Calculated properties

Crystal & Space group & System & Theory & Remark & Result \\
\hline
MgWPt6 & Fm-3m & - & r2SCAN meta-GGA & - & density of states at the Fermi level with spin-orbit coupling 0.64 per eV per atom; atomization energy per atom with SOC 5.47 eV atom⁻¹ \\
Br6 Cd1 Rb4 & No. 167 & (10$\bar{1}$1) surface plane, outermost layer Br, subsurface half a plane of Rb and Rb, from the bulk band edges & r2SCAN+rVV10 & - & CBM depth below vacuum 1.96 eV \\
Bi1 Cu1 Mo2 O8 & No. 1 & - & r2SCAN meta-GGA & - & elastic stiffness C45 -13.7 GPa; elastic stiffness C46 2.4 GPa; elastic stiffness C56 6.7 GPa \\
Ba2 Gd1 O6 Ru1 & No. 225 & - & r2SCAN meta-GGA & - & n(Ru 4d) per atom summed over filled states 5.5; occupied Ru 4d band center relative to the valence band maximum -4.18 eV; n(O 2p) per atom summed over filled states 5.0; occupied O 2p band center relative to the valence band maximum -2.54 eV \\
Cu2 Hf3 Zn9 & No. 71 & - & r2SCAN meta-GGA & - & reflectivity at 450 nm 45 %; reflectivity at 550 nm 49 %; reflectivity at 633 nm 56 %; reflectivity at 650 nm 56 % \\
Ag2 Ge1 Hg1 Se3 Te1 & No. 1 & - & r2SCAN+rVV10 & - & shear modulus μ 13 GPa; tensile modulus 35 GPa \\
Al2 C1 S1 & No. 122 & (001) surface plane, outermost layer half a plane of Al, subsurface CS, from the bulk band edges & r2SCAN meta-GGA & - & surface ionization potential (IP) 5.51 eV \\
Ba3Pt3Ga8 & Immm & - & r2SCAN meta-GGA & - & (ρλ)_max (worst transport axis) 39.0 ×10⁻¹⁶ Ω m² \\
Al1 Ca2 Ga1 O5 & No. 36 & - & r2SCAN meta-GGA & - & electron DOS mass m$_{de}$ 0.40 m0; effective density of states at the conduction band edge at 300 K 6.3e+18 per cm³; energy separation to the next conduction band 0.98 eV; valence-band hole effective mass 3.4 m0; m$_{h}$* (DOS) 7.2 m0; VB effective density of states at 300 K 4.8e+20 per cm³ \\
C$_{18}$H$_{5}$BO$_{2}$NSClF$_{10}$ & No. 2 & - & G0W0 with the Bethe-Salpeter equation (from r2SCAN) & - & theoretical optical energy gap from BSE on top of G0W0 4.21 eV; lowest zero-momentum exciton energy E$_{X}$ (G0W0/BSE) 4.21 eV; theoretical binding energy of the exciton associated with the optical gap 2.06 eV; first singlet exciton binding energy using G0W0 levels 2.06 eV \\
Ca2 Ni1 O6 Sb1 & No. 2 & - & r2SCAN+U & - & volume per atom 11.4 Å3/atom \\
Au1 Ca2 Pt2 & No. 71 & - & r2SCAN meta-GGA & - & plasma frequency 4.32 eV; square root of the mean-square Fermi velocity 6.68 ×10⁵ m/s; ρ·λ 19.3 ×10⁻¹⁶ Ω m²; lowest plasma frequency ω$_{p}$ 3.59 eV; highest plasma frequency ω$_{p}$ in any direction 5.12 eV; ρλ product along the best axis 14.9 ×10⁻¹⁶ Ω m² \\
fergusonite yttrium niobate & No. 15 & Y-site vacancy, under the most favorable growth conditions for the defect & r2SCAN with HSE06 band edges & further charges may be stable & formation energy for E$_{F}$ in the middle of the band gap 2.36 eV \\
Au1 Ni6 Zn5 & No. 10 & - & r2SCAN meta-GGA & - & average DOS within approximately ±0.4 eV of the Fermi level 0.426 states/eV per atom \\
Fe1 O4 Zr1 & No. 140 & - & r2SCAN+U & - & ρ 5.61 g/cc; energy above the lowest-energy combination of other phases 147 meV atom⁻¹ \\
Au3SbS3 & R3c & Cl on S's site & r2SCAN with HSE06 band edges & - & zero-phonon line for hole capture in charge state 0 1.26 eV; Franck–Condon shift for hole capture at charge 0 0.16 eV; mean phonon energy E$_{ph}$ for capture of a hole by the 0 charge state 20 meV; ΔE$_{b}$ (classical, nonradiative hole capture, q = 0) 1.88 eV; vertical emission energy for radiative hole capture by the 0 state 1.10 eV; emission FWHM at 300 K for hole capture in charge state 0 0.22 eV \\
ordered In$_{0.5}$Al$_{0.5}$Te & No. 122 & - & r2SCAN+rVV10 & - & electron effective mass m* 0.37 m0 \\
Nb2 V5 W4 & No. 2 & - & r2SCAN meta-GGA & - & average atomic basin volume of niobium from Bader analysis 16.1 Å^3; average atomic basin volume of vanadium from Bader analysis 12.2 Å^3; average atomic basin volume of tungsten from Bader analysis 18.2 Å^3 \\
Ru2Ge3 & Pbcn & As on Ge's site, site 8d at 0.07 0.22 0.96 & HSE06 hybrid DFT & - & (+1/0) level relative to the valence band maximum 0.87 eV; (+1/0) level's depth below the conduction band minimum 0.00 eV \\
Al3 Ba2 In4 Zn1 & No. 115 & - & r2SCAN meta-GGA & - & average atomic basin volume of barium from Bader analysis 28.2 Å^3; average atomic basin volume of zinc from Bader analysis 21.4 Å^3; average atomic basin volume of indium from Bader analysis 31.1 Å^3; average atomic basin volume of aluminum from Bader analysis 20.5 Å^3 \\
amorphous Co66Nb18Ta16 & - & - & r2SCAN meta-GGA & a learned potential made the glass & harmonic lattice specific heat C$_{V}$ at 500 K 0.288 J g⁻¹ K⁻¹; harmonic lattice specific heat C$_{V}$ at 600 K 0.290 J g⁻¹ K⁻¹ \\
Ba1 N8 O1 Si6 & No. 44 & N-on-O antisite defect & r2SCAN with HSE06 band edges & - & zero-phonon line for electron capture in charge state 0 4.02 eV; E$_{rel}$ (e⁻ capture at q = 0) 0.93 eV; ⟨ħω⟩ (e⁻ capture, initial q = 0) 99 meV; lower bound on the Huang–Rhys factor S for electron capture in charge state 0 9.3; luminescence band maximum for radiative capture of an electron by the defect with charge 0 3.09 eV \\
non-crystalline (Ta$_{2}$O$_{5}$)$_{0.417}$(Bi$_{2}$O$_{3}$)$_{0.25}$(TiO$_{2}$)$_{0.333}$ & - & - & r2SCAN+rVV10 & a learned potential made the glass; this method failed its lab check; its conductivities tend to be low & κ$_{AF}$ at 300 K 0.665 W/mK; thermal diffusivity κ/(ρc) at 300 K 0.295 mm²/s \\
Ag1 Mo1 Zn2 & No. 123 & - & r2SCAN meta-GGA & - & minimum Ag–Ag interatomic distance 2.70 Å; minimum Mo–Mo interatomic distance 2.70 Å; minimum Zn–Zn interatomic distance 2.70 Å \\